Calculated properties

Formula & Symmetry & Method & Remark & Magnetic moment [μB per formula unit] \\
\hline
tetragonal V$_5$MnRu$_4$ & P4/mmm, #123 & DFT (r2SCAN) & - & 2.65 \\
FePd4Ag2 & R-3m & DFT (r2SCAN) & - & 0.00 \\
Na2CdCl4 & Pbam & r2SCAN+rVV10 & - & 0.00 \\
monoclinic Nb$_2$TiRuO$_8$ & P2/m, #10 & TPSS & another spin order may be lower & 0.50 \\
monoclinic ZrNbMoN$_5$ & P2$_1$/c, #14 & DFT (r2SCAN) & - & 0.00 \\
TiNbO4 & I-4m2 & DFT-PBEsol & - & 0.63 \\
SnZn$_{4}$KAs$_{2}$ & P-6m2 & DFT (r2SCAN) & - & 0.00 \\
rhombohedral Y$_3$ScGe$_3$ & R3c, #161 & DFT (r2SCAN) & - & 0.00 \\
L12 scandium trialuminide & - & DFT (r2SCAN) & - & 0.00 \\
Mn2IrZn2PtAl2 & P-4m2 & DFT (LDA) & another spin order may be lower & 6.95 \\
hexagonal VCu$_3$ & P6$_3$/mmc, #194 & HISS & - & 0.00 \\
covellite copper(II) sulfide & - & vdW-DF3-opt2 & - & 0.00 \\
trigonal Hf$_2$ZrC$_3$ & P$\bar{3}$m1, #164 & DFT (r2SCAN) & - & 0.00 \\
AgCo4Ni3 & P3m1 & optB88-vdW & another spin order may be lower & 8.00 \\
rhombohedral SrCrF$_6$ & R$\bar{3}$m, #166 & optB88-vdW+U & another spin order may be lower & 2.0 \\
monoclinic MnFeSi$_2$ & P2$_1$, #4 & OFR2 & - & 2.70 \\